First-principles data

Q: What does r2SCAN meta-GGA give for the La-Au-In compound La4AuIn3 (P4/mmm)?
A: The bulk modulus K is 53 GPa.

Task: estimate the r²SCAN+U result for barium plutonium tantalum oxide (Ba2PuTaO6) (C2/m).
Answer: mean atomic volume 16 Å^3/atom

Task: estimate the r2SCAN meta-GGA result for AsCs2F6Na (Fm-3m).
Answer: n(Cs 5p) per atom summed over filled states 5.9, occupied Cs 5p band center relative to the valence band maximum -6.37 eV, n(As 4s) per atom summed over filled states 1.8, occupied As 4s band center relative to the valence band maximum -7.31 eV, n(As 4p) per atom summed over filled states 1.2 and occupied As 4p band center relative to the valence band maximum -5.19 eV

Q: What does r2SCAN meta-GGA give for potassium magnesium beryllium fluoride (K2Mg2Be3F12) (P2_13)?
A: The bandgap (r2SCAN, SOC not included) is 8.08 eV.